First-principles data

rhombohedral potassium metathioborate (KBS2) (space group R-3c, rhombohedral) by DFT (r2SCAN) → molar heat capacity at constant volume at 50 K 29.6 J/(mol K), molar heat capacity at constant volume at 100 K 50.4 J/(mol K), molar heat capacity at constant volume at 200 K 69.6 J/(mol K), molar heat capacity at constant volume at 298 K 79.6 J/(mol K), molar heat capacity at constant volume at 600 K 92.4 J/(mol K), molar heat capacity at constant volume at 1000 K 96.8 J/(mol K)
ZnCl2 (space group Pna21) by r²SCAN+rVV10 → molar heat capacity at constant volume at 50 K 27.3 J/(mol K), molar heat capacity at constant volume at 100 K 46.5 J/(mol K), molar heat capacity at constant volume at 200 K 63.9 J/(mol K), molar heat capacity at constant volume at 298 K 69.6 J/(mol K), molar heat capacity at constant volume at 600 K 73.5 J/(mol K), molar heat capacity at constant volume at 1000 K 74.4 J/(mol K); vs measured: ZnCl2 (phase not stated): heat capacity = 71.339 J/(mol K) (298 K, from polynomial fit against temperature)
trigonal SrMg2Sb2 (strontium magnesium antimonide) (space group P-3m1, trigonal) by r²SCAN+rVV10 → molar heat capacity at constant volume at 50 K 45.0 J/(mol K), molar heat capacity at constant volume at 100 K 85.5 J/(mol K), molar heat capacity at constant volume at 200 K 111.5 J/(mol K), molar heat capacity at constant volume at 298 K 118.5 J/(mol K), molar heat capacity at constant volume at 600 K 123.0 J/(mol K), molar heat capacity at constant volume at 1000 K 124.0 J/(mol K)
orthorhombic Ca3InH2 (calcium indium hydride) (space group Cmcm, orthorhombic) by DFT (r2SCAN) → ΔE_hull 5 meV atom⁻¹, energy of cohesion 2.78 eV per atom, density of states at the Fermi energy 0.38 per eV per atom, γ_band 5.40 mJ/(mol K²), D_calc 2.88 g cm⁻³
rhombohedral Ca-In-Al compound Ca4In2Al (space group R-3m, rhombohedral) by DFT (r2SCAN) → ΔE_hull 89 meV atom⁻¹, energy of cohesion 2.76 eV per atom, density of states at the Fermi energy 0.35 per eV per atom, γ_band 5.74 mJ/(mol K²), D_calc 3.19 g cm⁻³
cubic Ag2As2O7 (space group Fd-3m, cubic) by DFT (r2SCAN) → molar heat capacity at constant volume at 50 K 29 J/(mol K), molar heat capacity at constant volume at 100 K 81 J/(mol K), molar heat capacity at constant volume at 200 K 165 J/(mol K), molar heat capacity at constant volume at 298 K 209 J/(mol K), molar heat capacity at constant volume at 600 K 254 J/(mol K), molar heat capacity at constant volume at 1000 K 266 J/(mol K)
V5Mo2Rh (space group I4/mmm) by DFT (r2SCAN) → ΔE_hull 10 meV atom⁻¹, energy of cohesion 5.25 eV per atom, density of states at the Fermi energy 0.54 per eV per atom, γ_band 10.16 mJ/(mol K²), D_calc 8.29 g cm⁻³
rhombohedral HfTi3C3Si (space group R3m, rhombohedral), +1% uniaxial strain parallel to [0001] by PBEsol+DMFT → electronic specific heat coefficient 6.448 mJ/(mol K²)
orthorhombic La-Co-Ag compound La3CoAg2 (space group Cmmm, orthorhombic) by DFT (r2SCAN) → ΔE_hull 66 meV atom⁻¹, energy of cohesion 3.85 eV per atom, density of states at the Fermi energy 0.72 per eV per atom, γ_band 10.20 mJ/(mol K²), D_calc 7.18 g cm⁻³
ZrCoB4 (space group Pbam) by DFT (r2SCAN) → ΔE_hull 0.0 meV atom⁻¹, energy of cohesion 6.50 eV per atom, density of states at the Fermi energy 0.31 per eV per atom, γ_band 4.38 mJ/(mol K²), D_calc 6.15 g cm⁻³
rhombohedral Sr3Ca3TiS8 (strontium calcium titanium sulfide) (space group R-3m, rhombohedral) by r²SCAN+rVV10 → molar heat capacity at constant volume at 50 K 76 J/(mol K), molar heat capacity at constant volume at 100 K 208 J/(mol K), molar heat capacity at constant volume at 200 K 315 J/(mol K), molar heat capacity at constant volume at 298 K 346 J/(mol K), molar heat capacity at constant volume at 600 K 368 J/(mol K), molar heat capacity at constant volume at 1000 K 372 J/(mol K)
LiLaMg11 (space group C2/m) by DFT (r2SCAN) → ΔE_hull 9 meV atom⁻¹, energy of cohesion 1.94 eV per atom, density of states at the Fermi energy 0.38 per eV per atom, γ_band 11.7 mJ/(mol K²), D_calc 2.22 g cm⁻³